r2SCAN meta-GGA predicts that AlAuYb (Pnma) has a bulk modulus K of 86 GPa.
r2SCAN meta-GGA gives HfMnP (P-62m) a calculated band gap E_g of 0.00 eV.